Computed values

Formula  Space group  Method  Result
intermetallic BaPtSn  #198  r2SCAN meta-GGA  volume of the unit cell 365.5 Å³; number of atoms in the cell 12; volume per atom 30.46 Å³
RhAlI₆ (rhodium aluminum iodide)  #5  DFT-LDA  volume of the unit cell 506.5 Å³; number of atoms in the cell 16
CmPtAl  Pnma  DFT (PBE)  volume of the unit cell 245.3 Å³; number of atoms in the cell 12; volume per atom 20.44 Å³
intermetallic Mo₄Zr  #87  DFT (PBEsol)  volume of the unit cell (10 atoms) 163.0 Å³